DFT results

cubic ReFeCoGe in #216
functional: PBEsol
remark: another spin order may be lower
magnetic moment: 3.48 μB per formula unit

trigonal TiMnTe4 in #164
functional: HSE12s
magnetic moment: 3.28 μB per formula unit

δ3-molybdenum mononitride
functional: r²SCAN+D3
magnetic moment: 0.00 μB per formula unit

tetragonal DyFe4Al8 in #139
functional: r2SCAN
remark: 4f moments left out
magnetic moment: 7.02 μB per formula unit

rhombohedral Sr7MnIr2O12 in #155
functional: r2SCAN
remark: another spin order may be lower
magnetic moment: 6.8 μB per formula unit

monoclinic CoMnSe3 in #9
functional: r2SCAN
magnetic moment: 0.01 μB per formula unit

Cu2Mn2AsSb in P4mm
functional: PW91
remark: not the ground state
magnetic moment: 7.50 μB per formula unit

Sr2NbO4Cl in Pbcm
functional: r2SCAN
magnetic moment: 0.00 μB per formula unit

La3In in P63/mmc
functional: r2SCAN
remark: the magnetic order is undecided
magnetic moment: 0.70 μB per formula unit

orthorhombic Si2(CN2)N2 in #41
functional: HSE06
magnetic moment: 0.00 μB per formula unit

orthorhombic MnFe2Co2Ni7 in #47
functional: LDA
remark: another spin order may be lower
magnetic moment: 15.7 μB per formula unit

Y3SiS2 in Immm
functional: r2SCAN
magnetic moment: 0.00 μB per formula unit

cubic K2InCoF6 in #225
functional: PW91
remark: another spin order may be lower
magnetic moment: 2.21 μB per formula unit

tetragonal MnPdNiGa in #119
functional: r²SCAN+rVV10
remark: another spin order may be lower
magnetic moment: 4.47 μB per formula unit

ReAl6 in Cmcm
functional: r2SCAN
magnetic moment: 0.00 μB per formula unit

tetragonal CuAuI4 in #132
functional: r²SCAN+rVV10
magnetic moment: 0.00 μB per formula unit

hexagonal Ba3ZrSb2As3 in #193
functional: r2SCAN
magnetic moment: 0.57 μB per formula unit

monoclinic VPtSe4 in #12
functional: HSE06+D3(BJ)
remark: another spin order may be lower
magnetic moment: 1.00 μB per formula unit

tetragonal KCdInAs2 in #119
functional: HSEsol
magnetic moment: 0.00 μB per formula unit

monoclinic K2FeCoSe4 in #5
functional: PBE
remark: another spin order may be lower
magnetic moment: 1.03 μB per formula unit

triclinic Ca16AuTi15O48 in #1
functional: r²SCANh
remark: the magnetic order is undecided
magnetic moment: 1.00 μB per formula unit

tetragonal Ti4FeCu3 in #123
functional: r2SCAN
remark: doubtful; another spin order may be lower
magnetic moment: 2.20 μB per formula unit

tetragonal FeCuZn6 in #123
functional: HSE06
remark: not the ground state
magnetic moment: 2.43 μB per formula unit

orthorhombic ScCoB4 in #55
functional: PBE
magnetic moment: 0.00 μB per formula unit